DFT results

r2SCAN meta-GGA run on ScFeOs2 in Fm-3m, #225 finished: B0 = 212 GPa
r2SCAN meta-GGA run on AgCo3Al4 in P4/mmm, #123 finished: B0 = 158 GPa
r2SCAN meta-GGA run on Sr3PdSn3 in C2/m finished: B0 = 44 GPa
r2SCAN meta-GGA run on Mg4PtAu2 in R-3m finished: B0 = 83 GPa
DFT (PBEsol) run on B4PAsSb2 in I-42m finished: B0 = 126 GPa
PET-OMat-S (machine-learned potential) run on Hf6SnGeN2 in C2/m, #12, 2 + 2 superlattice finished: B0 = 151 GPa
r2SCAN meta-GGA run on VRhSn in F-43m, #216 finished: B0 = 162 GPa
r2SCAN meta-GGA run on MnCo3B4 in Pm finished: B0 = 269 GPa
r2SCAN meta-GGA run on Co2As in P-62m finished: B0 = 167 GPa
MACE-MPA-0 (machine-learned potential) run on TiIrCoCu in F-43m, #216 finished: B0 = 200 GPa
r2SCAN+rVV10 run on Ca3PBr3 in I4132, #214 finished: B0 = 29 GPa
DFT (PBEsol) run on gamma-PbGe4O9 finished: B0 = 114 GPa
r2SCAN meta-GGA run on Mn4ZnSnC2 in P-6m2, #187 finished: B0 = 104 GPa
DFT (PBEsol) run on CdPbP2 in I-42d, #122 finished: B0 = 57 GPa
PET-OMat-S (machine-learned potential) run on BaAgCuSb2 in P4/nmm, #129 finished: B0 = 53 GPa
r2SCAN+U run on Nb3VO8 in Cm, #8 finished: B0 = 152 GPa
r2SCAN+rVV10 run on C15H9BrCl2O in P-1, #2 finished: B0 = 14 GPa
DFT (PBEsol) run on Au5Al3 in P4/mmm, #123 finished: B0 = 151 GPa
r2SCAN meta-GGA run on V2SiO4 in Fddd finished: B0 = 148 GPa
r2SCAN+rVV10 run on Ba2HfTe2S2 in I4/mmm finished: B0 = 52 GPa
r2SCAN meta-GGA run on Y12Ni6Bi in Im-3, #204 finished: B0 = 59 GPa
r2SCAN+rVV10 run on Ca2AuBi in Fm-3m finished: B0 = 48 GPa
r2SCAN meta-GGA run on Zr8O2N in P-3m1 finished: B0 = 128 GPa
r2SCAN meta-GGA run on PdAg2Sn4 in C2/m finished: B0 = 74 GPa